{"formula": "Ti5Ta", "sg": "Amm2", "xc": "r2SCAN", "volume of the unit cell (Z = 2) [Å³]": 209.7, "volume per atom [Å³]": 17.47}
{"formula": "NiRhPt", "sg": "I4mm", "xc": "r2SCAN", "volume of the unit cell (Z = 2) [Å³]": 80.58}
{"formula": "HfTiMo2O8", "sg": "P2", "xc": "PBE", "volume of the unit cell (12 atoms) [Å³]": 155.4}
{"formula": "Co9CuPd2", "sg": "Immm", "xc": "MACE-MPA-0 (machine-learned potential)", "volume of the unit cell [Å³]": 285.7, "number of atoms in the cell": 24}
{"formula": "KCuAgBiCl6", "sg": "R3", "xc": "TM", "remark": "doubtful: it relaxed to a cell whose proportions differ from the given one's by over 8%", "volume of the unit cell (hexagonal axes) [Å³]": 805.6, "number of atoms in the cell": 30}
{"formula": "CrRh4NiAl2", "sg": "P4/mmm", "xc": "r2SCAN", "remark": "doubtful", "volume of the unit cell (8 atoms) [Å³]": 105.6}
{"formula": "Rb2InBiCl6", "sg": "R3", "xc": "r2SCAN", "volume of the unit cell (hexagonal axes) [Å³]": 1051, "number of atoms in the cell": 30}
{"formula": "HfMg", "sg": "P4/nmm", "xc": "r2SCAN", "volume of the unit cell (Z = 2) [Å³]": 89.89}
{"formula": "CsNa2P", "sg": "Pmmn", "xc": "r2SCAN+rVV10", "volume of the unit cell (8 atoms) [Å³]": 249.8}
{"formula": "Cu2HgGeSe2Te2", "sg": "C2", "xc": "PBEsol", "volume of the unit cell [Å³]": 812.4, "number of formula units Z": 4}
{"formula": "AuGe2", "sg": "Fm-3m", "xc": "MS2", "volume of the unit cell (12 atoms) [Å³]": 237.1}
{"formula": "HfTiNbC3", "sg": "Imm2", "xc": "r2SCAN", "volume of the unit cell [Å³]": 135.6, "number of formula units Z": 2}